Simulation summary

When Ti2InCN2 in Cm is calculated with PET-OMat-S (machine-learned potential), the unit cell volume is 264.7 Å³ and the number of formula units Z is 4.
We ran DFT (PBEsol) on Ag5Zn3 in No. 65 and found that its unit cell volume is 249.7 Å³ and its number of atoms in the cell is 16.